Simulation summary

compound & symmetry & system & functional & result \\
\hline
Fe$_2$B$_2$O$_5$ & P$\bar{1}$, No. 2 & (0 1 $\bar{1}$) face, outermost layer O, subsurface Fe & r2SCAN+U & magnetic moment within the atomic spheres of the uppermost Fe atoms 3.42 Bohr magnetons \\
CrOCl & Pmmn, No. 59 & - & r2SCAN+U+rVV10 & μ$_{0M}$ 0.74 T \\
Bi$_2$Cu$_4$S$_5$ & R$\bar{3}$m, No. 166 & - & HSE06 & calculated E$_g$^SOC 0.00 eV \\
Ba2HgCrO6 & P-1 & - & r2SCAN & mean Bader charge on barium atoms 1.63 e; mean Bader charge on mercury atoms 0.85 e; mean Bader charge on chromium atoms 2.16 e; mean Bader charge on oxygen atoms -1.04 e \\